First-principles data

Calculations on monoclinic Hf7CeO16 (#5) (temperature: 300) with Boltzmann equation in PET-OMat, on a structure that the potential relaxed and DFT didn't yield an average κ_L at 300 K (MLIP, BTE) of 6.62 W m-1 K-1, a BTE-calculated κ_latt in the direction of easiest heat flow at 300 K (ML interatomic potential) of 7.71 W m-1 K-1, a lowest directional lattice thermal conductivity at 300 K from the Boltzmann transport equation with a machine-learning interatomic potential of 5.09 W m-1 K-1, a ratio of maximum to minimum directional lattice thermal conductivity at 300 K from the Boltzmann transport equation with a machine learning interatomic potential of 1.52, an average isotopically pure lattice thermal conductivity at 300 K (BTE, machine-learning potential) of 6.63 W m-1 K-1 and an average fractional linewidth Γ/ω at T = 300 K from the phonon BTE with an ML potential of 1.81 %.
With r²SCAN, we obtain for orthorhombic Sc2Ba2O5 (#46) a max. EO coefficient r_ij of 2.73 pm/V, a largest EO figure of merit n³r of 21.6 pm/V and a largest electro-optic n³r normalised to the permittivity along the field of 1.05 pm/V.
With r²SCAN, we obtain for Rh5Cu (Cm) a (ρλ)_max (worst transport axis) of 12.0 ×10⁻¹⁶ Ω m² and a spin polarization P of the electric current of 3 %.
Calculations on AgMoO2(PO4) (P21/c) with r2SCAN + spin-orbit coupling yield a band gap E_g including spin-orbit coupling (r2SCAN) of 2.12 eV.
Calculations on cubic GaSi23 (#223) (at 600 K) with r²SCAN yield a third- to second-order force ratio F_3/F_2 in percent at classical thermal displacements of 24, a four-phonon share of heat-carrying phonon scattering in per cent of 29 and a percentage contribution of tunneling to thermal conductivity of 25.
Calculations on BaPdRuO6 (P312) with r²SCAN yield a barium 5p occupation number per atom of 5.9, a Ba 5p-band center vs. E_F (occupied states) of -11.19 eV, a palladium 4d occupation number per atom of 7.8, a Pd 4d-band center vs. E_F (occupied states) of -4.41 eV, a ruthenium 4d occupation number per atom of 5.5 and a Ru 4d-band center vs. E_F (occupied states) of -4.82 eV.
With r2SCAN+rVV10, we obtain for HfO2(110) (Pca21) with a Li2Te(110) (Fm-3m) overlayer a work of separation of 1.04 J/m^2, a minimum interfacial distance of 1.82 Å and an interfacial dipole energy of 1.23 eV.
Calculations on triclinic C16H16BClFeO3 (#2) with r2SCAN+rVV10 yield a ΔH_f of -0.24 eV/atom.
Calculations on triclinic ZnPO3F (#2) with r²SCAN yield a stiffness matrix element C24 of -6.1 GPa, a stiffness matrix element C25 of 6.0 GPa, a stiffness matrix element C26 of -7.0 GPa, a stiffness matrix element C34 of -7.0 GPa, a stiffness matrix element C35 of 7.2 GPa and a stiffness matrix element C36 of -2.4 GPa.
With r2SCAN+rVV10, we obtain for Zr2I3Cl3 (Amm2) an electron effective mass of 2.10 m₀.
With r²SCAN, we obtain for orthorhombic Rh3Y2Si5 (#72) a ΔH_f of -1.02 eV/atom.
With HSE06 + spin-orbit coupling, we obtain for tetragonal Ir5Mg2SiB2 (#127) a thermopower S (undoped, T = 300 K) of 4 μV/K, a thermopower S (undoped, T = 600 K) of 7 μV/K and a thermopower S (undoped, T = 900 K) of 10 μV/K.